Task: estimate the r²SCAN result for K2CuPdF6 (I4/mmm).
Answer: unit cell volume 285.8 Å³ and number of atoms in the cell 20

Q: What does r2SCAN+rVV10 give for Cs2LiCaI5 (Cmc21)?
A: The cell volume (36 atoms) is 1565 Å³.

Q: What does PBE give for RuTe2 (Pa-3)?
A: The unit-cell volume (Z = 4) is 270.2 Å³ and the volume per atom is 22.52 Å³.

Q: What does MACE-MPA-0+D3(BJ) (machine-learned potential) give for Na2BiSbO6 (R3)?
A: The volume of the unit cell (hexagonal axes, 30 atoms) is 409.1 Å³ and the volume per atom is 13.64 Å³.

Task: estimate the r2SCAN+D3(BJ) result for C10H10Cl2CdN6O2 (P-1).
Answer: conventional cell volume 329.0 Å³, number of formula units Z 1 and volume per atom 10.61 Å³

Task: estimate the PBEsol result for Ga2AlP3 (I-4m2).
Answer: unit cell volume 242.8 Å³ and number of formula units Z 2

Task: estimate the PBE result for In3GaP2As2 (R3m).
Answer: conventional cell volume (hexagonal axes) 636.9 Å³ and number of formula units Z 3

Q: What does CHGNet 0.3.0 (machine-learned potential) give for Zr3SiO (Cmcm)?
A: The unit cell volume (Z = 4) is 336.6 Å³.

Q: What does PET-OMat-S (machine-learned potential) give for ordered Mg0.5Cd0.5Se (P-4m2)?
A: The unit cell volume (8 atoms) is 227.1 Å³.

Q: What does r²SCAN give for Ru6Si (P21/m)?
A: The cell volume (70 atoms) is 926.8 Å³.

Task: estimate the r2SCAN+rVV10 result for TcSi (Pm-3m).
Answer: unit-cell volume (2 atoms) 25.46 Å³

Task: estimate the r2SCAN+rVV10 result for CsBrCl2 (cesium dichlorobromide) (R-3m).
Answer: unit cell volume (hexagonal axes) 382.0 Å³, number of formula units Z 3 and volume per atom 31.83 Å³

Q: What does r²SCAN give for LiCa2 (P4/nmm)?
A: The volume of the unit cell (Z = 2) is 215.1 Å³ and the volume per atom is 35.85 Å³.

Task: estimate the PBEsol result for MnCo2Ni (P4/mmm) (remark: not the ground state; doubtful).
Answer: unit-cell volume 40.24 Å³ and number of atoms in the cell 4

Q: What does PBEsol give for double half-Heusler Ti2Ni2InSb?
A: The cell volume V (24 atoms) is 403.9 Å³.

Task: estimate the HSE06 result for NiAl2 (Fm-3m).
Answer: volume of the unit cell 179.0 Å³ and number of atoms in the cell 12

Q: What does vdW-DF-cx give for CsCl-type thallium bromide (Pm-3m)?
A: The cell volume (Z = 1) is 60.72 Å³.

Task: estimate the CHGNet 0.3.0 (machine-learned potential) result for SnO2 (tin dioxide) (P42/nmc).
Answer: unit-cell volume 71.15 Å³ and number of atoms in the cell 6

Task: estimate the r2SCAN+D3(BJ) result for BiSbTe3 (Cm).
Answer: cell volume V (Z = 6) 1017 Å³

Q: What does r2SCAN+rVV10 give for TlBiGe2Se6 (P1)?
A: The unit cell volume (Z = 1) is 287.5 Å³.

Q: What does HSE06 give for Li2PbSnS2Se2 (P-421m)?
A: The volume of the unit cell is 405.5 Å³ and the number of formula units Z is 2.

Q: What does PBEsol give for Ti2VSn (P4/mmm)?
A: The cell volume V is 65.87 Å³, the number of formula units Z is 1 and the volume per atom is 16.47 Å³.

Task: estimate the r²SCAN result for SrCuTeF (P4/nmm).
Answer: cell volume V (8 atoms) 165.4 Å³ and volume per atom 20.68 Å³

Q: What does r²SCAN give for TaTiSi4 (C2/m)?
A: The unit-cell volume is 171.8 Å³ and the number of atoms in the cell is 12.